compound; space group; method; result
RhZr; Pm-3m; DFT-HSE06; "volume of the unit cell (Z = 1) 34.97 Å³; volume per atom 17.48 Å³"
monoclinic BaH2O4; C2/c; DFT-r2SCAN; "volume of the unit cell 310.0 Å³; number of formula units Z 4"
praseodymium orthoferrite (FeO3Pr); -; PBE+U; "volume of the unit cell 246.6 Å³; number of atoms in the cell 20"
Ca2La2Ir; P4/mmm; r²SCAN+rVV10; "volume of the unit cell 183.5 Å³; number of atoms in the cell 5"
tetragonal Mo2N3Nb2; I4/mmm; DFT-r2SCAN; "volume of the unit cell 159.0 Å³; number of atoms in the cell 14"
tetragonal CaMg2Pt2; I4/mmm; vdW-DF2; "volume of the unit cell 220.7 Å³; number of formula units Z 2"
tetragonal ordered SnZr0.5Ti0.5O3; P4mm; DFT-PBEsol; volume of the unit cell (10 atoms) 134.5 Å³
monoclinic Bi2IrLiO6; P2_1/c; DFT-r2SCAN; volume of the unit cell (20 atoms) 253.0 Å³